- (110) Hf4N surface (Pm-3m), half a plane of Hf2N termination above 2 Hf: r²SCAN WF 3.36 eV